{"formula": "LiAcOsH6", "sg": "P-6m2", "xc": "r2SCAN", "electron density of states mass [m_e]": 1.8, "effective density of conduction states at 300 K [per cm³]": 6.2e+19, "distance to the next conduction band [eV]": 2.61, "hole mass [m_e]": 2.1, "hole density of states mass [m_e]": 4.9, "effective density of valence states at 300 K [per cm³]": 2.7e+20}
{"formula": "LaY3Te4O4", "sg": "C2", "xc": "PBEsol", "volume [Å³ per atom]": 21}
{"formula": "amorphous Ge40Si13Se47", "xc": "r2SCAN with HSE06's shift", "remark": "a learned potential made the glass", "refractive index at 1550 nm": 3.251}
{"formula": "Tl₃AgPu₂O₉", "sg": "P3̄m1", "xc": "r2SCAN+U", "mean Bader basin volume (Tl) [Å³]": 25.2, "mean Bader basin volume (Ag) [Å³]": 16.6, "mean Bader basin volume (Pu) [Å³]": 13.1, "mean Bader basin volume (O) [Å³]": 13.3}
{"formula": "Pt₄Cu₇Au", "sg": "P3̄m1", "xc": "r2SCAN", "formation energy [eV per atom]": -0.1}
{"formula": "HfTiMoCu", "sg": "F4̄3m", "xc": "r2SCAN", "states at the Fermi level per eV per atom of its element (Hf 5d)": 0.70, "states at the Fermi level per eV per atom of its element (Ti 3d)": 0.99, "states at the Fermi level per eV per atom of its element (Mo 4d)": 0.48, "states at the Fermi level per eV per atom of its element (Cu 3d)": 0.17}
{"formula": "CaNiGa₃", "sg": "I4mm", "xc": "r2SCAN", "elastic constant (C11) [GPa]": 132, "elastic constant (C12) [GPa]": 27.0, "elastic constant (C13) [GPa]": 68.8, "elastic constant (C33) [GPa]": 124, "elastic constant (C44) [GPa]": 36.6, "elastic constant (C66) [GPa]": 32.0}
{"formula": "Si–B–P–O glass (19.2 at.% Si, 8.4 at.% B, 6.1 at.% P and 66.3 at.% O)", "xc": "r2SCAN+rVV10", "remark": "a learned potential made the glass", "harmonic heat capacity (100 K) [J/(g K)]": 0.281, "harmonic heat capacity (150 K) [J/(g K)]": 0.429, "harmonic heat capacity (200 K) [J/(g K)]": 0.557, "harmonic heat capacity (250 K) [J/(g K)]": 0.665, "harmonic heat capacity (300 K) [J/(g K)]": 0.758, "harmonic heat capacity (400 K) [J/(g K)]": 0.905}
{"formula": "Ba₃Sr₃As₄P₂", "sg": "P6̄2m", "case": "temperature: 600 K", "xc": "r2SCAN+rVV10", "cubic forces at classical thermal displacements percent of harmonic": 30, "four phonon percent of heat carrying phonons scattering": 10, "tunnelling percent of conductivity": 12}
{"formula": "Tl₂IrBr₂F₄", "sg": "C2/m", "xc": "r2SCAN+rVV10", "mean spins with what they induce (Ir) [μB]": 1}
{"formula": "NiSnO₃", "sg": "R3̄", "xc": "PBEsol+SOC", "largest spin moment on one atom [μB]": 1.558, "largest orbital moment on one atom, in size [μB]": 0.155}
{"formula": "LaY₆Ni₃", "sg": "Cmc2₁", "xc": "r2SCAN", "resistivity times mean free path along worst axis [×10⁻¹⁶ Ω m²]": 65.3, "spin polarisation of current [%]": 3}
{"formula": "ZrTa₂N", "sg": "P4/nmm", "xc": "r2SCAN", "phonon energy below which half of the resistivity at 77 K lies [meV]": 13}
{"formula": "Y₃WO₇", "sg": "Cmcm", "xc": "r2SCAN+U", "mean Bader basin volume (Y) [Å³]": 12.3, "mean Bader basin volume (W) [Å³]": 10.1, "mean Bader basin volume (O) [Å³]": 13.8}
{"formula": "Ag₈Zn₂Sn", "sg": "C2/m", "xc": "r2SCAN", "interband ε2 (3 eV)": 6.7, "interband ε2 (5 eV)": 3.3}
{"formula": "Ca₂RhPd", "sg": "P4/mmm", "xc": "r2SCAN", "width of hyperbolic range [eV]": 0.00, "mean interband ε2 from 800 to 2500 nm": 27}